Q: What does r²SCAN give for a (100)-oriented surface of thoreaulite (O$_6$SnTa$_2$) (terminated by half a layer of Sn, with O beneath, from the bulk band edges)?
A: The surface ionization energy is 5.25 eV.

Task: estimate the HSE result for the (110) surface of Ta2NbO7F in Cmmm (ending in half a plane of F over O, from the bulk band edges).
Answer: surface ionization energy 8.60 eV

Task: estimate the HSE result for the (101) surface of AgCuIn2S4 in I-4 (ending in Cu over S, from the bulk band edges).
Answer: surface ionization energy 6.13 eV

Q: What does r²SCAN+D4 give for a (0001)-oriented surface of MoO$_2$ (molybdenum(IV) oxide) in P6$_3$/mmc?
A: The surface ionization energy is 6.63 eV.

Task: estimate the HSE result for F$_6$IrNi(0001) in P$\bar{3}$1c (terminated by half a layer of Ni, with 3 F beneath, from the bulk band edges).
Answer: surface ionization energy 10.31 eV

Q: What does HSE give for AsCs$_3$Se$_4$(011) in Pnma (terminated by half a layer of Se, with Se beneath, from the bulk band edges)?
A: The surface ionization energy is 5.50 eV.

Q: What does r²SCAN+rVV10 give for CsNdTe$_2$(0001) in R$\bar{3}$m (terminated by half a layer of Cs, with Te beneath, from the bulk band edges) (remark: 4f levels left out)?
A: The surface ionization energy is 1.86 eV.

Q: What does HSE give for chalcopyrite zinc germanium diphosphide(110) in I$\bar{4}$2d (ZnGeP$_2$-terminated, with ZnGeP$_2$ beneath, from the bulk band edges)?
A: The surface ionization energy is 5.68 eV.